[GFN1-xTB (tight binding)] delta′-Ti2N, +1% biaxial strain in the (001) plane: lowest ω_opt(Γ) (< 0 if imaginary) = 190.2 cm-1
[MEAM (force field)] Pt2Mo-type Ni2V (Immm), +1.6% biaxial strain in the (010) plane (remark: doubtful: it relaxed to a cell whose proportions differ from the given one's by over 8%): lowest ω_opt(Γ) (< 0 if imaginary) = 195.6 cm-1
[PET-OMat-S (machine-learned potential)] GdB6 (Pm-3m): lowest ω_opt(Γ) (< 0 if imaginary) = 61.07 cm-1
[DFT-HSE06] V3Ta2 (Fmmm), at 12 GPa: lowest ω_opt(Γ) (< 0 if imaginary) = 59.93 cm-1